DFT results

At the r2SCAN+rVV10 level, PbPd(CN)4 [P2/c] shows a calculated band gap E_g of 2.4 eV.

According to r²SCAN, HoOF [P-43m] (remark: 4f levels left out) has a calculated band gap E_g of 5.7 eV.